DFT results

Experiment gives Cu3(AsO4)2 (lammerite, P21/c) a density of 5.18 g/cm³. triclinic copper(II) arsenate (space group P-1) was studied in r2SCAN, where its modulus of elasticity in shear equals 38.8 GPa, its elastic modulus equals 97.7 GPa, its Poisson's ratio equals 0.26, its D_calc equals 5.04 g/cm^3, its K equals 49.0 GPa and its AU equals 3.4. Mg3Cu4Ge2 (space group P-62m) was studied in r2SCAN, where its modulus of elasticity in shear equals 33.8 GPa, its elastic modulus equals 90.3 GPa, its Poisson's ratio equals 0.33, its D_calc equals 5.64 g/cm^3, its K equals 90.8 GPa and its AU equals 0.13. tetragonal HfPd6Pt (space group P4/mmm) was studied in r2SCAN, where its modulus of elasticity in shear equals 65.7 GPa, its elastic modulus equals 177 GPa, its Poisson's ratio equals 0.35, its D_calc equals 13.6 g/cm^3, its K equals 197 GPa and its AU equals 1.2. Rh4B3 (space group R-3m) was studied in r2SCAN, where its modulus of elasticity in shear equals 92.6 GPa, its elastic modulus equals 249 GPa, its Poisson's ratio equals 0.35, its D_calc equals 9.65 g/cm^3, its K equals 266 GPa and its AU equals 1.6. tetragonal Ag2ScAlTe4 (space group I-4) was studied in r2SCAN+rVV10, where its modulus of elasticity in shear equals 10.0 GPa, its elastic modulus equals 28.0 GPa, its Poisson's ratio equals 0.40, its D_calc equals 5.20 g/cm^3, its K equals 46.8 GPa and its AU equals 0.61. trigonal BaLaCu2Ge2 (space group P-3m1) was studied in r2SCAN, where its modulus of elasticity in shear equals 33.6 GPa, its elastic modulus equals 85.9 GPa, its Poisson's ratio equals 0.28, its D_calc equals 6.31 g/cm^3, its K equals 63.6 GPa and its AU equals 0.04. Within r2SCAN, tetragonal Ni6GaTe2 (space group I4mm) is found to have a modulus of elasticity in shear of 49 GPa and an elastic modulus of 130 GPa. Within r2SCAN, hexagonal Pr8CoGa3 (space group P6_3mc) is found to have a modulus of elasticity in shear of 14.5 GPa, an elastic modulus of 39.3 GPa, a Poisson's ratio of 0.35, a D_calc of 6.78 g/cm^3, a K of 41.8 GPa and an AU of 2.4. orthorhombic Nb2Mn4Si5 (space group Ibam) was studied in r2SCAN, where its modulus of elasticity in shear equals 103 GPa, its elastic modulus equals 253 GPa, its Poisson's ratio equals 0.23, its D_calc equals 6.22 g/cm^3, its K equals 155 GPa and its AU equals 0.33. Within r2SCAN, tetragonal Ta4MnSi (space group P4/mcc) is found to have a modulus of elasticity in shear of 114 GPa, an elastic modulus of 288 GPa, a Poisson's ratio of 0.27, a D_calc of 13.8 g/cm^3, a K of 207 GPa and an AU of 0.11. Within r2SCAN, tetragonal BaFeNiP2 (space group I-4m2) is found to have a modulus of elasticity in shear of 46.4 GPa, an elastic modulus of 116 GPa, a Poisson's ratio of 0.25, a D_calc of 5.59 g/cm^3, a K of 75.8 GPa and an AU of 0.40. monoclinic Tl2Cu2HfS4 (space group C2/m) was studied in r2SCAN, where its modulus of elasticity in shear equals 24 GPa and its elastic modulus equals 61 GPa. When SrS (Fm-3m) is measured, the bulk modulus is 58 GPa. When SrS (cubic, Fm-3m) is measured, the density is 3.7 g/cm³ (288 K). Within r2SCAN, cubic strontium sulfide (space group Pm-3m) is found to have a modulus of elasticity in shear of 24.1 GPa, an elastic modulus of 63.2 GPa, a Poisson's ratio of 0.31, a D_calc of 4.08 g/cm^3, a K of 56.4 GPa and an AU of 9.9. Within r2SCAN+rVV10, orthorhombic rubidium tetrathiotungstate (space group Pnma) is found to have a modulus of elasticity in shear of 10.7 GPa, an elastic modulus of 26.9 GPa, a Poisson's ratio of 0.26, a D_calc of 3.85 g/cm^3, a K of 18.9 GPa and an AU of 0.24. Within r2SCAN, Mg4Pd3Cu (space group R-3m) is found to have a modulus of elasticity in shear of 31.7 GPa, an elastic modulus of 85.8 GPa, a Poisson's ratio of 0.35, a D_calc of 6.37 g/cm^3, a K of 96.0 GPa and an AU of 4.5. Ba2MnO3F (space group P4/nmm) was studied in r2SCAN+U, where its modulus of elasticity in shear equals 42.2 GPa, its elastic modulus equals 110 GPa, its Poisson's ratio equals 0.31, its D_calc equals 5.97 g/cm^3, its K equals 94.0 GPa and its AU equals 0.53.